Calculated properties

Task: estimate the HSE06 result for TiMg2O4 (Imma).
Answer: longest distance from Ti to its first shell of neighbours 1.873 Å